{"formula": "ordered ZnSiAs₀.₅P₁.₅", "sg": "C2", "case": "holmium replacing zinc", "xc": "r²SCAN with HSE06 band edges", "remark": "4f levels left out", "transition level above valence band (+1/0) [eV]": 1.75, "transition level below conduction band (+1/0) [eV]": 0.15}
{"formula": "Li4FePo3O12", "sg": "P2", "xc": "r²SCAN", "formation energy [eV/atom]": -1.29}
{"formula": "Ba2Fe2O5", "sg": "Imma", "xc": "r²SCAN+U", "elastic constant (C44) [GPa]": 53.1, "elastic constant (C55) [GPa]": 41.4, "elastic constant (C66) [GPa]": 69.2}
{"formula": "CuBiLaBaO₅", "sg": "P4mm", "xc": "r²SCAN+U", "field gradient Vzz (Cu) [×10²¹ V/m²]": -14.0, "field gradient's asymmetry (Cu)": 0.00, "quadrupole coupling size (Cu) [MHz]": 74.3, "highest NQR line (Cu) [MHz]": 37.1}
{"formula": "Al₃BN₄", "sg": "P-43m", "case": "+1% (110) biaxial strain", "xc": "r²SCAN+D4", "volume [Å³/atom]": 9.3}
{"formula": "LiSr3SbO6", "sg": "R-3c", "case": "holes", "xc": "HSE06 with spin–orbit coupling", "Seebeck coefficient at 900 K (doping 1e+18 per cm³) [μV/K]": 822, "Seebeck coefficient at 900 K (doping 1e+19 per cm³) [μV/K]": 624, "Seebeck coefficient at 900 K (doping 1e+20 per cm³) [μV/K]": 426, "Seebeck coefficient at 900 K (doping 1e+21 per cm³) [μV/K]": 231}
{"formula": "Pbam Y₄C₅(010) grown on I4/mmm HfH₂(101)", "xc": "r²SCAN+rVV10", "work of separation [J/m²]": 2.33, "shortest distance across [Å]": 2.11, "contact potential [eV]": -1.26}
{"formula": "B20 RuGe", "sg": "P2₁3", "case": "T/K = 600", "xc": "r²SCAN", "frequency below which heat is carried (50%) [cm-1]": 73, "frequency below which heat is carried (90%) [cm-1]": 186}
{"formula": "SnAu₂Mg₄", "sg": "R-3m", "xc": "PBEsol", "density of states within about 0.4 eV of the Fermi level [states/eV per atom]": 0.337}
{"formula": "CuSrOSe", "sg": "P6₃mc", "xc": "r²SCAN", "daylight through a 10 nm film [%]": 92, "width of hyperbolic range [eV]": 0.22, "mean interband ε2 from 800 to 2500 nm": 7.3}
{"formula": "AgPdLaGe₂", "sg": "I-4m2", "xc": "r²SCAN", "elastic constant (C11) [GPa]": 161, "elastic constant (C12) [GPa]": 55.2, "elastic constant (C13) [GPa]": 84.3, "elastic constant (C33) [GPa]": 150, "elastic constant (C44) [GPa]": 55.5, "elastic constant (C66) [GPa]": 40.2}
{"formula": "TaNbIr6", "sg": "P4/mmm", "xc": "r²SCAN", "interband ε2 (0.5 eV)": 6.2, "interband ε2 (0.75 eV)": 20, "interband ε2 (1 eV)": 31, "interband ε2 (1.25 eV)": 36, "interband ε2 (1.5 eV)": 24, "interband ε2 (2 eV)": 37}
{"formula": "kotoite-type magnesium orthoborate", "case": "holes", "xc": "r²SCAN with spin–orbit coupling", "Seebeck coefficient at 300 K (doping 1e+18 per cm³) [μV/K]": 768, "Seebeck coefficient at 300 K (doping 1e+19 per cm³) [μV/K]": 570, "Seebeck coefficient at 300 K (doping 1e+20 per cm³) [μV/K]": 373, "Seebeck coefficient at 300 K (doping 1e+21 per cm³) [μV/K]": 191}
{"formula": "Pt₁₄PdMo", "sg": "P4/mmm", "xc": "r²SCAN", "resistivity times mean free path along worst axis [×10⁻¹⁶ Ω m²]": 9.63}
{"formula": "Cr₅Li₄F₃₀", "sg": "P-1", "xc": "r²SCAN+U+rVV10", "shear modulus [GPa]": 20, "Young's modulus [GPa]": 48}
{"formula": "Nb₂P₄O₁₅(001) surface", "sg": "P2₁", "case": "O termination above O, O, O and Nb", "xc": "r²SCAN", "filled surface states above valence top [eV]": 1.06, "empty surface states below conduction bottom [eV]": 0.23, "tensile surface stress averaged over directions [N/m]": 0.5}